{"formula": "orthorhombic CuMnVO4", "sg": "Pnma, orthorhombic", "xc": "r²SCAN+U+rVV10", "unit cell volume (28 atoms) [Å³]": 332.1}
{"formula": "Pd2PtCo3O6", "sg": "C2/m", "xc": "PBEsol", "unit cell volume [Å³]": 242.0, "number of formula units Z": 2, "volume per atom [Å³]": 10.08}
{"formula": "D022 HfAl3", "xc": "LAK", "unit-cell volume [Å³]": 138.2, "number of atoms in the cell": 8}
{"formula": "monoclinic BaZnMnF7", "sg": "P2_1/c, monoclinic", "xc": "r²SCAN+U", "volume of the conventional unit cell [Å³]": 530.4, "number of formula units Z": 4}
{"formula": "monoclinic Mo3Ru3P2", "sg": "Pm, monoclinic", "xc": "PBEsol", "cell volume (8 atoms) [Å³]": 112.3}
{"formula": "rhombohedral GdBiI6", "sg": "R-3, rhombohedral", "xc": "r²SCAN+rVV10", "unit cell volume (hexagonal axes, 24 atoms) [Å³]": 1105}
{"formula": "trigonal Na6OS2", "sg": "P-3m1, trigonal", "xc": "SCAN+rVV10", "volume of the unit cell [Å³]": 161.3, "number of formula units Z": 1}
{"formula": "monoclinic ZnAl2B2ON4", "sg": "P2_1, monoclinic", "xc": "r2SCAN", "unit cell volume [Å³]": 190.4, "number of atoms in the cell": 20}
{"formula": "rhombohedral SrAg2PbCl6", "sg": "R-3, rhombohedral", "xc": "r²SCAN+rVV10", "conventional cell volume (hexagonal axes, 30 atoms) [Å³]": 851.7}
{"formula": "HfZrPd2Ge2", "sg": "Cm", "xc": "PBEsol", "conventional cell volume (12 atoms) [Å³]": 205.9}
{"formula": "Li6LaYSb4", "sg": "P2/m", "xc": "SevenNet-0+D3(BJ) (machine-learned potential)", "unit-cell volume (Z = 1) [Å³]": 253.5}
{"formula": "rhombohedral BaHgO2", "sg": "R-3m, rhombohedral", "xc": "SevenNet-l3i5 (machine-learned potential)", "unit-cell volume (hexagonal axes, 12 atoms) [Å³]": 302.5}
{"formula": "monoclinic V(BF4)2", "sg": "C2/m, monoclinic", "xc": "r²SCAN+U+rVV10", "conventional cell volume [Å³]": 252.1, "number of formula units Z": 2}
{"formula": "rhombohedral Zr3NbC4", "sg": "R-3m, rhombohedral", "xc": "r2SCAN", "unit cell volume (hexagonal axes, Z = 3) [Å³]": 301.7, "volume per atom [Å³]": 12.57}
{"formula": "Na3As-type Na3Sb", "xc": "r²SCAN0", "volume of the unit cell [Å³]": 230.6, "number of atoms in the cell": 8, "volume per atom [Å³]": 28.83}
{"formula": "tetragonal PdB2O4", "sg": "I-42d, tetragonal", "xc": "r²SCAN+rVV10", "volume of the unit cell [Å³]": 774.5, "number of atoms in the cell": 84}
{"formula": "MgCdZn2Se2S2", "sg": "C2", "xc": "PBEsol", "unit cell volume [Å³]": 366.4, "number of atoms in the cell": 16, "volume per atom [Å³]": 22.90}
{"formula": "orthorhombic Sr2LaBeO5", "sg": "Pnma, orthorhombic", "xc": "r²SCAN+rVV10", "unit cell volume (36 atoms) [Å³]": 476.3}
{"formula": "monoclinic CsOsOBr4", "sg": "C2/m, monoclinic", "xc": "r²SCAN+rVV10", "cell volume [Å³]": 383.2, "number of atoms in the cell": 14}
{"formula": "MgIn4Te4", "sg": "R-3m", "xc": "r²SCAN+rVV10", "volume of the conventional unit cell (hexagonal axes) [Å³]": 1649, "number of formula units Z": 6}
{"formula": "CsMnSe2", "sg": "Immm", "xc": "r²SCAN+rVV10", "unit cell volume (Z = 4) [Å³]": 517.1}
{"formula": "ZnCd2S3", "sg": "P-3m1", "xc": "MACE-MPA-0+D3(BJ) (machine-learned potential)", "cell volume [Å³]": 111.9, "number of formula units Z": 1}
{"formula": "orthorhombic TbNi4Si", "sg": "Cmmm, orthorhombic", "xc": "r2SCAN", "conventional cell volume (Z = 2) [Å³]": 159.5}
{"formula": "rhombohedral Na2ScInBr6", "sg": "R3, rhombohedral", "xc": "PBEsol", "conventional cell volume (hexagonal axes) [Å³]": 928.3, "number of formula units Z": 3, "volume per atom [Å³]": 30.94}
{"formula": "MoPt2-type VNi2", "xc": "r²SCAN+rVV10", "cell volume V [Å³]": 66.00, "number of atoms in the cell": 6, "volume per atom [Å³]": 11.00}
{"formula": "monoclinic Sn2Pt2S7Te", "sg": "Cm, monoclinic", "xc": "r2SCAN", "unit-cell volume [Å³]": 558.8, "number of formula units Z": 2}
{"formula": "hexagonal La3CuAl3Ge2", "sg": "P-62m, hexagonal", "xc": "HISS+SOC", "unit cell volume [Å³]": 203.1, "number of formula units Z": 1}
{"formula": "rhombohedral Cd2Hg3S5", "sg": "R3m, rhombohedral", "xc": "PBEsol", "unit cell volume (hexagonal axes) [Å³]": 753.0, "number of formula units Z": 3, "volume per atom [Å³]": 25.10}
{"formula": "rhombohedral Ba2Ta15O32", "sg": "R-3, rhombohedral", "xc": "r2SCAN", "conventional cell volume (hexagonal axes, Z = 3) [Å³]": 1876}
{"formula": "trigonal MgB4N4", "sg": "P-3m1, trigonal", "xc": "r2SCAN", "unit cell volume (Z = 1) [Å³]": 59.76}
{"formula": "rhombohedral Zn7Se3Te4", "sg": "R3m, rhombohedral", "xc": "HSE06", "cell volume V (hexagonal axes, 42 atoms) [Å³]": 1111, "volume per atom [Å³]": 26.46}
{"formula": "rhombohedral Mn2Fe4Co", "sg": "R3m, rhombohedral", "xc": "PBEsol", "remark": "doubtful", "conventional cell volume (hexagonal axes) [Å³]": 213.6, "number of atoms in the cell": 21, "volume per atom [Å³]": 10.17}